First-principles data

Within DFT (r2SCAN), orthorhombic HfSi₃O₈ [Immm, orthorhombic] is found to have a unit cell volume (24 atoms) of 216.5 Å³.
orthorhombic Pb₃SnS₄ [Cmmm, orthorhombic] was studied in DFT (LDA), where its unit cell volume equals 399.4 Å³, its number of atoms in the cell equals 16 and its volume per atom equals 24.96 Å³.
Within r²SCAN+rVV10, hexagonal trithallium phosphate [P6₃, hexagonal] is found to have a volume of the conventional unit cell (16 atoms) of 297.6 Å³.
orthorhombic CuYBaSe₃ [Cmcm, orthorhombic] was studied in DFT (r2SCAN), where its cell volume V (24 atoms) equals 622.8 Å³.
monoclinic MgAsPN₄ [Cc, monoclinic] was studied in PET-MAD-S 1.6 (machine-learned potential), where its unit cell volume (Z = 4) equals 348.7 Å³.
Within DFT (r2SCAN), Th2BiP [R-3m] is found to have a volume of the unit cell (hexagonal axes) of 352.9 Å³ and a number of formula units Z of 3.
β-strontium carbodiimide [R-3m, rhombohedral] was studied in r²SCAN+rVV10, where its cell volume (hexagonal axes) equals 203.6 Å³ and its number of formula units Z equals 3.
Within DFT (PBEsol), tetragonal InCdRhZr₇ [P4/mmm, tetragonal] is found to have a cell volume V of 410.0 Å³ and a number of atoms in the cell of 20.
Within DFT (r2SCAN), CuInSbTe4 [Imma] is found to have a unit-cell volume of 859.0 Å³, a number of formula units Z of 4 and a volume per atom of 30.68 Å³.
Within DFT (PBE), NaLiGa2Te4 [I-4] is found to have a volume of the unit cell of 533.0 Å³ and a number of formula units Z of 2.
Within WC, cubic trizirconium tetranitride [Fd-3m, cubic] is found to have a conventional cell volume of 755.6 Å³ and a number of formula units Z of 8.
triclinic PbPt₁₀Ge [P-1, triclinic] was studied in hybrid DFT (HSE06), where its volume of the conventional unit cell (Z = 1) equals 190.2 Å³ and its volume per atom equals 15.85 Å³.
rhombohedral ScGa₃Zn₂O₈ [R-3m, rhombohedral] was studied in DFT (PBEsol), where its volume of the unit cell (hexagonal axes) equals 449.9 Å³, its number of atoms in the cell equals 42 and its volume per atom equals 10.71 Å³.
Within hybrid DFT (HSE06), monoclinic Sc₂AsS [C2/m, monoclinic] is found to have a cell volume V of 151.6 Å³ and a number of formula units Z of 2.
triclinic TiCrF₈ [P-1, triclinic] was studied in r²SCAN+U+rVV10, where its conventional cell volume equals 512.4 Å³, its number of formula units Z equals 4 and its volume per atom equals 12.81 Å³.
Within DFT (r2SCAN), hexagonal Ta₂Ba₄O₉ [P6₃/mmc, hexagonal] is found to have a conventional cell volume of 531.9 Å³, a number of atoms in the cell of 30 and a volume per atom of 17.73 Å³.